DFT results

r2SCAN+D3(BJ) predicts that a 2D form of ZnPS₃ in P-1 (1 layer) has a calculated smallest direct gap of 3.618 eV.
r2SCAN+rVV10 predicts that Gd₂O₂IBr in P4mm has an electron DOS effective mass of 3.4 m0, a conduction band effective density of states N_c at 300 K of 1.6e+20 cm⁻³, an energy of the next same-spin conduction band above the lowest conduction band of 0.08 eV, an energy separation to the opposite-spin conduction band minimum of 0.10 eV, a valence-band hole effective mass of 0.86 m0 and a density-of-states mass m_d* for holes of 3.2 m0.
DFT-r2SCAN gives LaMgCu2Ga2 in P-3m1 a bulk modulus B_0 of 82 GPa.
DFT-r2SCAN predicts that LiPd₂Cu₂ in I4/mmm has a rigidity modulus of 39 GPa and an E of 105 GPa.
DFT-r2SCAN gives HfTaCAs in P6₃mc a Hf 5d projected DOS at the Fermi level (states/eV per Hf atom) of 0.20, a Ta 5d projected DOS at the Fermi level (states/eV per Ta atom) of 0.32, a C 2p projected DOS at the Fermi level (states/eV per C atom) of 0.032, an As 4s projected DOS at the Fermi level (states/eV per As atom) of 0.008 and an As 4p projected DOS at the Fermi level (states/eV per As atom) of 0.044.
DFT-r2SCAN predicts that MgBeS2 in Cm has an energy above hull (E_hull) of 82 meV atom⁻¹, a cohesive energy of 4.22 eV/atom and a crystal density of 2.22 g/cm³.
r2SCAN+rVV10 gives Y₈As₄Se₃ in C2/m a mean Bader basin volume V_Bader of Y of 18.6 Å³, a mean Bader basin volume V_Bader of As of 33.5 Å³ and a mean Bader basin volume V_Bader of Se of 31.9 Å³.
DFT-r2SCAN predicts that the (0 1 0) double perovskite NaLa₂OsO₆ surface (O termination above O and La, from the bulk band edges) has a CBM depth below vacuum of 3.47 eV.
DFT-PBE gives B2 LuIr in Pm-3m a formation energy from the elements of -0.88 eV/atom. Experimentally, it has a formation enthalpy of -171 kJ/mol, or -0.886 eV/atom (298 K, high temperature calorimetry).
DFT-r2SCAN predicts that WPt9In2 in P4/mmm has a formation energy from the elements of -0.40 eV/atom.
r2SCAN+rVV10 with HSE06 band edges predicts that Cr on Mg's site in MgHg2S3 in Imm2 (in the growth that favours it most) has a defect formation energy at the valence band maximum (q = +4) of 0.20 eV, a defect formation energy at the valence band maximum (q = +3) of -0.10 eV, a defect formation energy at the valence band maximum (q = +2) of -0.41 eV, a defect formation energy at the valence band maximum (q = +1) of 0.14 eV, a defect formation energy at the valence band maximum (q = 0) of 1.30 eV and a defect formation energy at the valence band maximum (q = -1) of 3.33 eV.
DFT-r2SCAN predicts that Pr₃Sm₂Ge₃ in I4cm has a crystal density of 7.09 g/cm³, a decomposition energy (negative if stable) of 56 meV atom⁻¹ and a DOS at the Fermi level of 0.84 per eV per atom.